Computed values

Formula, Space group, System, Theory, Remark, Result
Mg2PdPt6, "P42/mnm, no. 136", -, r2SCAN, -, average net Bader charge per Mg atom 1.65 e; average net Bader charge per Pd atom -0.32 e; average net Bader charge per Pt atom -0.50 e
Cu2ZrTe2Se, C2/m, -, r2SCAN, -, average net Bader charge per Cu atom 0.17 e; average net Bader charge per Zr atom 1.81 e; average net Bader charge per Te atom -0.61 e; average net Bader charge per Se atom -0.92 e
YBiPdSe3, "Cmcm, no. 63", -, r²SCAN+rVV10, -, "interband transition threshold 0.75 eV; percentage of solar radiation absorbed by an opaque slab 58 %; T_lum (film thickness 10 nm) 28 %; width of the photon-energy range with hyperbolic dispersion 0.00 eV; mean ε2 over 800–2500 nm (interband only, no Drude term) 4.2"
ZrAl8C7, "R-3m, no. 166", -, r2SCAN, -, ⟨V_Bader⟩(Zr) 11.2 Å3; ⟨V_Bader⟩(Al) 4.4 Å3; ⟨V_Bader⟩(C) 20.0 Å3
La2Al3, Cmce, -, r2SCAN, -, shear modulus μ 31.3 GPa; E 79.7 GPa; Poisson ratio 0.27; crystal density 4.64 g/cc; bulk modulus B 58.0 GPa; universal anisotropy index A^U 0.19
Sr3LaFe4O12, "Im-3m, no. 229", -, r2SCAN, -, mean-field critical temperature 942 K; paramagnetic Curie–Weiss temperature 942 K; magnon bandwidth 302 meV
FeCo5Ga2, "P4/mmm, no. 123", (111) facet, r2SCAN, -, vacuum work function 4.39 eV
AgCu3Al6, "P3m1, no. 156", -, r2SCAN, -, formation enthalpy -0.12 eV per atom
Li2SnSe3, "Cc, no. 9", electrons, HSE06 + spin-orbit coupling, -, Seebeck coefficient α for a doping density of 1e+18/cm³ at 900 K -564 μV K⁻¹; Seebeck coefficient α for a doping density of 1e+19/cm³ at 900 K -369 μV K⁻¹; Seebeck coefficient α for a doping density of 1e+20/cm³ at 900 K -202 μV K⁻¹; Seebeck coefficient α for a doping density of 1e+21/cm³ at 900 K -93 μV K⁻¹
VIrCo, "P63/mmc, no. 194", (0001) plane strained biaxially by -0.75%, r2SCAN, without LO-TO splitting, highest Γ-point phonon frequency 311 cm-1
film of rhombohedral Bi2Te2Se(0001) on rhombohedral Bi2GeTe4(0001), -, -, r²SCAN+rVV10, -, work of separation (WoS) 0.311 J/m2; shortest film–substrate distance 3.90 Å; dipole potential step across the interface -0.0363 eV
Ru3Sn2S2, "R-3m, no. 166", -, r2SCAN, -, orbital-resolved DOS at EF for Ru 4d (eV⁻¹ per Ru atom) 0.61; orbital-resolved DOS at EF for Sn 5s (eV⁻¹ per Sn atom) 0.022; orbital-resolved DOS at EF for Sn 5p (eV⁻¹ per Sn atom) 0.13; orbital-resolved DOS at EF for S 3p (eV⁻¹ per S atom) 0.17
Mg3CdTe4, "P-43m, no. 215", -, r2SCAN, -, isotropic average of the static dielectric tensor 7.9; mean polar optical phonon energy 29 meV; average phonon energy 18 meV
Cs6AuI2Br3, "C2/m, no. 12", -, r²SCAN + spin-orbit coupling, -, spin splitting ΔEVB 0.00 meV; valence-band spin-splitting constant 0.00 eV Å; CB spin splitting 0.00 meV; linear spin-splitting coefficient of the conduction band 0.00 eV Å
Rb2NaScAt6, Fm-3m, -, r²SCAN+rVV10, -, formation enthalpy -1.28 eV per atom
Ba6SrZr(BO3)6, "R-3, no. 148", -, r2SCAN, -, strongest IR peak position 1134 cm-1; integrated intensity of the strongest infrared absorption band 7013 km/mol; ΣI_IR 26554 km/mol; maximum polar LO phonon wavenumber 1346 cm-1